[r²SCAN] kyanite-type Al2GeO5 (space group P-1, triclinic): electron Frohlich coupling = 1.59, electron polaron binding = 154 meV, electron polaron mass = 0.58 m_e, hole Frohlich coupling = 4.29, hole polaron binding = 433 meV
[r2SCAN with HSE06 band edges] Y2SiO5 (space group P21/c), interstitial O, in the growth that favours it most (remark: further charges may be stable): formation energy with Fermi level in mid gap = 1.72 eV
[r²SCAN] La4O4Se3 (space group Amm2, orthorhombic): hole mass (along a) = 0.16 m_e, hole mass (along b) = 9.1 m_e, hole mass (along c) = 23 m_e
[HISS] Mg3SSe2(001) surface (space group Immm, orthorhombic), 11.4 Å film: calculated smallest direct gap = 2.602 eV
[r²SCAN] Zr-Ta-Zn compound Zr3TaZn8 (space group R3m, rhombohedral): shear modulus = 78 GPa, Young's modulus = 195 GPa
[r²SCAN] indium gallium aluminum oxide InGa2AlO6 (space group C2/c, monoclinic): calculated band gap = 2.75 eV
[r2SCAN with HSE06 band edges] NaY(PO4)F (space group C2/m), N on O's site, site 8j at 0.19 0.32 0.65: transition level above valence band (+2/+1) = 1.23 eV, transition level below conduction band (+2/+1) = 6.29 eV, transition level above valence band (+1/0) = 1.30 eV, transition level below conduction band (+1/0) = 6.22 eV
[r²SCAN] Y2Co2Ag (space group Cmmm): mean Bader basin volume (Y) = 16.4 Å³, mean Bader basin volume (Co) = 18.9 Å³, mean Bader basin volume (Ag) = 29.8 Å³
[r2SCAN+rVV10] MoSi2N4 monolayer/TiSe2: unrelaxed work of separation = 0.297 J/m², spacing = 3.37 Å, work function of the contact = 5.44 eV, change of vacuum level on adding the sheet = -0.161 eV
[r²SCAN] HfTi4Mn (space group C2/m), -1.2% biaxial strain in the (001) plane: lowest optical phonon at the zone centre (negative if imaginary) = 112.5 cm⁻¹
[r2SCAN+U+rVV10] TiBrCl2 (space group Amm2, orthorhombic): calculated least direct gap = 1.56 eV
[r2SCAN+rVV10] AgScTe2 (space group P-3m1): calculated band gap = 0.40 eV
[HSE06+SOC] NaI·2H2O (space group P-1, triclinic), p-type conduction: highest power factor over relaxation time (300 K) = 12 ×10¹⁰ W/(m K² s), highest power factor over relaxation time (600 K) = 11 ×10¹⁰ W/(m K² s), highest power factor over relaxation time (900 K) = 10 ×10¹⁰ W/(m K² s)
[EAM (force field)] Pt-Ni compound PtNi5 (space group P4/mmm, tetragonal): lowest optical phonon at the zone centre (negative if imaginary) = 79.05 cm⁻¹
[r²SCAN] lithium strontium ruthenium oxide LiSrRu2O8 (space group C2/m, monoclinic): resistivity times mean free path along worst axis = 197 ×10⁻¹⁶ Ω m², spin polarisation of current = 100 %
[r²SCAN] Ca-Zn-Ga compound CaZnGa (space group P-6m2, hexagonal): interband ε2 (3 eV) = 7.3, interband ε2 (5 eV) = 5.0